DFT results

1. hexagonal Si3N4(0001)/SrUO4(01-12) junction: r2SCAN+rVV10 work of interfacial separation 2.70 J/m2, closest atomic contact across the interface 1.66 Å, dipole-induced potential shift at the interface 1.96 eV
2. BaAl2O4 (barium aluminate) in P212121, orthorhombic: r²SCAN refractive index na (E ∥ a) 1.687, nb 1.692, nc 1.691 [measured: BaAl2O4 (P63): refractive index 1.683 (at 589 nm)]